Computed values

With r2SCAN + spin-orbit coupling, we obtain for electrons in NbSe2Br2 in C2/m (remark: The undoped crystal's own electrons and holes change the coefficient by 10 μV/K or more up to 10¹⁸ per cm³ at 900 K, and the second set's often at heavier doping and lower temperature too. Those values hang on the gap, and on giving electrons and holes the same relaxation time. r2SCAN usually makes a gap too narrow. HSE06 gives these bands a gap of 1.73 eV) a Seebeck coefficient at 600 K and a carrier concentration of 1e+18 cm⁻³ of -739 μV K⁻¹, a Seebeck coefficient at 600 K and a carrier concentration of 1e+19 cm⁻³ of -541 μV K⁻¹, a Seebeck coefficient at 600 K and a carrier concentration of 1e+20 cm⁻³ of -342 μV K⁻¹ and a Seebeck coefficient at 600 K and a carrier concentration of 1e+21 cm⁻³ of -142 μV K⁻¹.